Calculated properties

Task: estimate the r2SCAN+rVV10 result for orthorhombic ThSe2 [Pnma].
Answer: electron effective mass 0.74 mₑ

Q: What does r²SCAN give for cubic SnRhMgSc [F-43m]?
A: The electron effective mass is 0.88 mₑ.

Task: estimate the r²SCAN result for rhombohedral Ba4N2HBr [R-3m].
Answer: electron effective mass 0.75 mₑ

Q: What does r2SCAN+U+rVV10 give for MnIBr [P21/c]?
A: The electron effective mass is 1.40 mₑ.

Task: estimate the HSE result for tetragonal Au2KP [I-42d] (remark: doubtful).
Answer: electron effective mass 0.19 mₑ

Task: estimate the r2SCAN+rVV10 result for triclinic C13H13ClN2OS [P-1].
Answer: electron effective mass 9.90 mₑ

Task: estimate the LMBJ result for orthorhombic BiScO4 [Cmmm] (P = 6 GPa).
Answer: electron effective mass 0.37 mₑ

Q: What does MS2 give for monoclinic Y2SrSe2S2 [P2/m] (superlattice with 3/3 periodicity)?
A: The electron effective mass is 0.46 mₑ.

Task: estimate the r²SCAN result for jadeite (AlNaSi2O6).
Answer: electron effective mass 0.45 mₑ

Q: What does HLE17 give for tetragonal BiYO2I2 [P4mm]?
A: The electron effective mass is 0.33 mₑ.

Task: estimate the r2SCAN+U result for triclinic Ta2CrO6 [P-1].
Answer: electron effective mass 1.70 mₑ

Q: What does r2SCAN+D3(BJ) give for triclinic Hf3Se2S3Te [P1] (remark: doubtful)?
A: The electron effective mass is 0.53 mₑ.